Simulation summary

compound & space group & case & method & lattice thermal conductivity along the most conductive direction at 300 K from the Boltzmann transport equation with HSE06 [W/(m·K)] & mean phonon thermal conductivity κ$_{ph}$ at 300 K for isotopically pure material (Boltzmann transport, HSE06) [W/(m·K)] & 4ph share of the total scattering rate of heat-carrying phonons at 300 K (HSE06 phonon BTE) [%] & mean free path above which phonons carry half of the heat at 300 K (Boltzmann transport, HSE06) [nm] & lattice contribution to the a-axis thermal conductivity at 300 K (HSE06 + BTE) [W/(m·K)] & b-axis lattice thermal conductivity at 300 K (HSE06, phonon BTE) [W/(m·K)] \\
\hline
PdPtS2 & Pmna & temperature: 300 & DFT-HSE06 & 55.32 & 55.98 & 9.0 & 183.6 & 48.73 & 50.51 \\
Bi1 Ga1 O8 Sb2 & C2/c & temperature: 300 & DFT-HSE06 & 7.92 & 6.11 & 5.3 & 35.7 & 5.07 & 5.86 \\